DFT results

Zn4SSe3 [I-42m] was studied in LDA, where its cell volume (16 atoms) equals 343.0 Å³ and its volume per atom equals 21.44 Å³.
PaTe3 [P21/m] was studied in r2SCAN+rVV10, where its cell volume equals 259.8 Å³ and its number of atoms in the cell equals 8.
Ba4AlGaTe8 [Pm] was studied in r²SCAN, where its cell volume equals 524.1 Å³, its number of atoms in the cell equals 14 and its volume per atom equals 37.43 Å³.
Within r²SCAN, ordered Sr0.25Ca0.75F2 [Pm-3m, no. 221] is found to have a cell volume (12 atoms) of 169.2 Å³ and a volume per atom of 14.10 Å³.
Within SevenNet-l3i5 (machine-learned potential), Ge4Pd3Ru [Pm, no. 6] is found to have a cell volume (8 atoms) of 129.9 Å³.
NbPdZn2 [P4/mmm] was studied in r2SCAN+SOC, where its cell volume equals 59.68 Å³ and its number of formula units Z equals 1.
Within r²SCAN, Cd2ZnS3 [Cmc21] is found to have a cell volume of 557.5 Å³ and a number of atoms in the cell of 24.
BaO12Sn2Sr3Zr2 [I4mm, no. 107] was studied in GGA-PBEsol, where its cell volume equals 555.4 Å³ and its number of formula units Z equals 2.
ClFLi [I4/mmm, no. 139] was studied in GGA-PBEsol, where its cell volume equals 173.8 Å³ and its number of atoms in the cell equals 12.
Re7CN2 [P63/mmc] was studied in r²SCAN, where its cell volume equals 235.6 Å³, its number of atoms in the cell equals 20 and its volume per atom equals 11.78 Å³.
Within r²SCAN, La2O6PbZr [R32, no. 155] is found to have a cell volume (hexagonal axes) of 524.7 Å³ and a number of formula units Z of 3.
Within r²SCAN, Ga4Hf2Nb3 [P2_1/c, no. 14] is found to have a cell volume (18 atoms) of 316.6 Å³.
KS4ScZn2 [P-3m1, no. 164] was studied in r²SCAN, where its cell volume equals 341.1 Å³, its number of atoms in the cell equals 16 and its volume per atom equals 21.32 Å³.
Within SevenNet-l3i5 (machine-learned potential), Be3FeCoZn3 [P-4m2] is found to have a cell volume (8 atoms) of 87.96 Å³.
Within r2SCAN+rVV10, SbTe3 [Pmmm, no. 47] is found to have a cell volume of 125.5 Å³ and a number of formula units Z of 1.
Within r²SCAN, Na2Pb2Se3 [C2/m] is found to have a cell volume of 456.9 Å³, a number of formula units Z of 2 and a volume per atom of 32.64 Å³.
Cd5Sr2Zn5 [P-6m2, no. 187] was studied in PET-OMat-S (machine-learned potential), where its cell volume equals 272.9 Å³ and its number of formula units Z equals 1.
Mg3Pd2Au4Zn3 [Imm2] was studied in r²SCAN, where its cell volume equals 380.1 Å³ and its number of atoms in the cell equals 24.
alpha-Sn [Fd-3m, no. 227] was studied in SevenNet-0 (machine-learned potential), where its cell volume (8 atoms) equals 293.2 Å³.
CaNiGe3 [I4mm] was studied in r²SCAN, where its cell volume (Z = 2) equals 180.7 Å³.
Within r²SCAN, Ag5In2La [Pm, no. 6] is found to have a cell volume (56 atoms) of 1192 Å³ and a volume per atom of 21.28 Å³.
OTeTh [P4/nmm, no. 129] was studied in optB88-vdW, where its cell volume (6 atoms) equals 131.9 Å³.
MgCd3S2Se2 [Amm2] was studied in LDA, where its cell volume equals 398.7 Å³ and its number of formula units Z equals 2.
Hf3N8Si3 [Pm, no. 6] was studied in GGA-PBE, where its cell volume equals 189.4 Å³ and its number of formula units Z equals 1.
In [R-3m, no. 166] was studied in r²SCAN, where its cell volume (hexagonal axes, 3 atoms) equals 80.81 Å³.
BaCu2O2 [I4_1/amd, no. 141] was studied in optB88-vdW, where its cell volume equals 336.3 Å³ and its number of atoms in the cell equals 20.
Within r²SCAN, CCa2Ga2Ru2 [C2/m, no. 12] is found to have a cell volume of 257.7 Å³ and a number of formula units Z of 2.
As3Ga5P2 [Imm2, no. 44] was studied in PET-MAD-S 1.6 (machine-learned potential), where its cell volume equals 434.8 Å³ and its number of formula units Z equals 2.
Within PET-OMAD-S (machine-learned potential), low cristobalite (O2Si) is found to have a cell volume (Z = 4) of 178.2 Å³.
In2CO [R-3m] was studied in GGA-PBEsol, where its cell volume (hexagonal axes) equals 351.9 Å³ and its number of atoms in the cell equals 24.
Within LDA, Se2S [C2] is found to have a cell volume of 132.1 Å³ and a number of formula units Z of 2.
Within r²SCAN, Ca2NiSn6 [Fm-3m, no. 225] is found to have a cell volume of 911.9 Å³, a number of formula units Z of 4 and a volume per atom of 25.33 Å³.